Calculated properties

| Formula | Symmetry | Functional | Result |
|---|---|---|---|
| chromium iron telluride CrFe2Te4 | C2/m | MACE-MPA-0 (machine-learned potential) | conventional cell volume (14 atoms) 309.0 Å³ |
| Nb-Au-Be-Ga compound Nb5AuBeGa | Fmmm | r2SCAN | conventional cell volume (Z = 8) 1056 Å³; volume per atom 16.50 Å³ |
| Zn7SSe6 | Imm2 | Stillinger-Weber (force field) | conventional cell volume (28 atoms) 626.6 Å³; volume per atom 22.38 Å³ |
| NaBC | P63/mmc | SevenNet-l3i5 (machine-learned potential) | conventional cell volume 57.81 Å³; number of atoms in the cell 6; volume per atom 9.635 Å³ |